{"formula": "Y6GeAs2Se3", "sg": "C2/m", "xc": "r2SCAN", "C_abs/V of a small sphere in water (400–700 nm) [μm²/μm³]": 12, "C_abs/V of a small sphere in water (700–1350 nm) [μm²/μm³]": 16}